First-principles data

## perovskite YTiO3, neutral titanium vacancy, Ti-rich limit
r²SCAN+U results
change in total magnetization: -4 Bohr magnetons

## rankinite (tricalcium disilicate), neutral silicon vacancy, 4e (0.43, 0.73, 0.3), Si-rich environment
r2SCAN results
change in total magnetization: 0.0 Bohr magnetons

## triclinic YMo16O44 (space group P1), neutral yttrium vacancy, Y-rich limit
r²SCAN+U results
remark: Another defect let the crystal relax to a form that is 6 meV per atom lower, so the crystal is unstable at 0 K, and these numbers are for the undistorted form
change in total magnetization: 3 Bohr magnetons